Calculated properties

With r²SCAN, we obtain for Pd7Zn [Fm-3m] a zz component of the Zn electric-field-gradient tensor in its principal axis system of 0.00 ×10²¹ V/m².
Calculations on Ba4CuO4 [Cmcm] with r²SCAN yield a formation energy of -2.40 eV/atom.
Calculations on F-43m ZnTe(110) on Pm-3m CsBr(110) with r2SCAN+rVV10 yield a work of separation W_sep of 0.223 J/m2, a minimum interfacial distance of 3.99 Å and an interface dipole (ID) of 0.158 eV.
With r²SCAN, we obtain for ScAu8Zn2 [C2/m] an imaginary part of the dielectric constant due to interband transitions at 3 eV of 11 and an imaginary part of the dielectric constant due to interband transitions at 5 eV of 5.8.
Calculations on monoclinic lanthanum tantalate with PBEsol yield a formation energy of -3.30 eV/atom.
Calculations on MgPtAu2O4(11-1) [P2/m] (terminated by 2 O, with MgPtAu2 beneath) with r²SCAN yield a WF of 5.52 eV.
Calculations on La2Mg2Te5 [Pmc21] with r2SCAN+rVV10 yield a formation energy of -1.46 eV/atom.
With HSE06, we obtain for V on Ta's site in Aurivillius-phase SrBi2Ta2O9 [Cmc21] a trap level E_t − E_v (2+/4+) of 0.71 eV, a trap depth E_c − E_t (2+/4+) of 3.06 eV, a trap level E_t − E_v (0/2+) of 0.95 eV, a trap depth E_c − E_t (0/2+) of 2.83 eV, an acceptor ionization energy (−/0) of 1.88 eV and a trap depth E_c − E_t (−/0) of 1.89 eV.